1. monoclinic AgBS2 (C2/c): r2SCAN meta-GGA formation energy -0.3 eV/atom
2. Sr3ScBi3 (C2/m): r²SCAN+rVV10 shifted to the HSE06 gap refractive index at 589 nm (at 23° from c) 3.89, refractive index at 589 nm (along b) 4.33, refractive index at 589 nm (at 31° from a) 4.41
3. hexagonal yttrium(III) phosphate: r2SCAN meta-GGA mean on site force constant (Y) 203 N/m, mean on site force constant (P) 1056 N/m, mean on site force constant (O) 348 N/m
4. cubic Zr6AgIn (Pm-3): r2SCAN meta-GGA formation energy -0.2 eV/atom